First-principles data

| Formula | Space group | Theory | Result |
|---|---|---|---|
| Zr5Te4 | I4/m | DFT (r2SCAN) | conventional cell volume (Z = 2) 457.9 Å³ |
| Cs2KMoBr4Cl2 | I4/mmm | MACE-MPA-0+D3(BJ) (machine-learned potential) | conventional cell volume 705.3 Å³; number of formula units Z 2 |
| Ni3Co3Fe2 | #99 | DFT (PBEsol) | volume of the unit cell 84.44 Å³; number of atoms in the cell 8; volume per atom 10.56 Å³ |
| antiperovskite lithium oxybromide | #221 | DFT (PBE) | conventional cell volume (5 atoms) 63.40 Å³; volume per atom 12.68 Å³ |